First-principles data

r2SCAN+U shifted to the HSE06 gap run on TiVO4 (space group C2) finished: calculated onset above band gap = 0.16 eV, onset of direct absorption at 10 per μm = 2.59 eV, direct absorption at 589 nm = 0.86 per μm, efficiency of an ideal solar cell 0.5 μm thick by direct absorption = 19.2 %
r²SCAN run on Rb2Pt(IO3)6 (space group R-3), at 300 K finished: lattice thermal conductivity (a) = 1.4 W/(m K), lattice thermal conductivity (b) = 1.4 W/(m K), lattice thermal conductivity (c) = 1.3 W/(m K)
r2SCAN+rVV10 run on AgInP2Se6 (space group P-31c) finished: distance to the next valence band = 0.00 eV
r²SCAN run on Y2PdGa2 (space group P4/mbm) finished: colour CIELAB (L*) = 78, colour CIELAB (a*) = -5, colour CIELAB (b*) = 17, colour CIELAB (C*) = 17
r2SCAN + spin-orbit coupling run on rock-salt YSb (space group Fm-3m), electrons (remark: The undoped crystal's own electrons and holes change the coefficient by 10 μV/K or more up to 10²⁰ per cm³ at 300 K, up to 10²¹ at 600 K and up to 10²¹ at 900 K, and the second set's often at heavier doping and lower temperature too. Those values hang on the overlap, and on giving electrons and holes the same relaxation time. r2SCAN can close a real gap. HSE06 gives these bands no gap) finished: highest power factor over relaxation time (300 K) = 1.5 ×10¹⁰ W/(m K² s), highest power factor over relaxation time (600 K) = 6.0 ×10¹⁰ W/(m K² s), highest power factor over relaxation time (900 K) = 13 ×10¹⁰ W/(m K² s)
r2SCAN+rVV10 run on MgSiN2(010)–Ir(111) interface finished: spacing = 1.79 Å
r²SCAN run on Y4Ag2ZnGa (space group R-3m) finished: elastic constant C33 = 121.6 GPa, elastic constant C44 = 29.44 GPa, Poisson's ratio (Hill average) = 0.301, longitudinal speed of sound in a polycrystal = 4.255 km/s, transverse speed of sound in a polycrystal = 2.269 km/s, elastic Debye temperature = 263.8 K
r2SCAN + spin-orbit coupling run on YIr4B4 (space group P42/n), free holes (remark: The undoped crystal's own electrons and holes change the coefficient by 10 μV/K or more up to 10²¹ per cm³ at 300 K, up to 10²¹ at 600 K and up to 10²¹ at 900 K, and the second set's often at heavier doping and lower temperature too. Those values hang on the overlap, and on giving electrons and holes the same relaxation time. r2SCAN can close a real gap. HSE06 gives these bands no gap) finished: Seebeck coefficient at 900 K (doping 1e+18 per cm³) = 13 μV/K, Seebeck coefficient at 900 K (doping 1e+19 per cm³) = 13 μV/K, Seebeck coefficient at 900 K (doping 1e+20 per cm³) = 13 μV/K, Seebeck coefficient at 900 K (doping 1e+21 per cm³) = 13 μV/K
r²SCAN run on Y3Pd2Al7 (space group R-3m) finished: states at the Fermi level per eV per atom of its element (Y 4d) = 0.83, states at the Fermi level per eV per atom of its element (Pd 4d) = 0.15, states at the Fermi level per eV per atom of its element (Al 3p) = 0.28
BEEF-vdW run on magnesium acetylide (space group C2/m) finished: electron effective mass = 0.49 electron masses
HSE06 run on platinum(IV) oxide (space group P63mc), Cl substitutional on O (Cl_O), Wyck. 2b, frac. coords. 1/3 2/3 0.39 finished: transition level above valence band (+1/0) = 1.94 eV, transition level below conduction band (+1/0) = 1.10 eV
r²SCAN run on TaCoRuGa (space group F-43m) finished: absorption of a small sphere in water (400 to 700 nm) = 6.4 μm²/μm³, absorption of a small sphere in water (700 to 1350 nm) = 3.3 μm²/μm³
r²SCAN run on HfPt5Ge (space group P4/mmm) finished: nearest neighbours (Pt–Ge) = 2.54 Å, nearest neighbours (Hf–Pt) = 2.82 Å, nearest neighbours (Pt–Pt) = 2.82 Å
r2SCAN+rVV10 with HSE06 band edges run on CaAl2Si2-type BaMg2As2, Cr substitutional on Mg (Cr_Mg) finished: transition level above valence band (+2/+1) = 0.19 eV, transition level below conduction band (+2/+1) = 1.48 eV, transition level above valence band (+1/0) = 0.56 eV, transition level below conduction band (+1/0) = 1.11 eV, transition level above valence band (0/-1) = 1.04 eV, transition level below conduction band (0/-1) = 0.63 eV
HSE06 run on ordered Mg0.5Cd0.5S (space group P4/mmm), at the lattice parameters of MgCdSe2 (remark: without LO-TO splitting) finished: highest zone-center phonon = 218 cm⁻¹
r2SCAN+U run on Ni2MoO5 (space group Cc) finished: formation energy = -1.5 eV per atom